Calculated properties

Calculations on Mg1 Pd12 Pt3 (P4/mmm) with r2SCAN yield a magnitude of the Pd spin magnetic moment with spin-orbit coupling of 0.15 μ_B, a magnitude of the Pt spin magnetic moment with spin-orbit coupling of 0.15 μ_B and a total spin mag. moment incl. SO coupling of 2.10 μB per formula unit.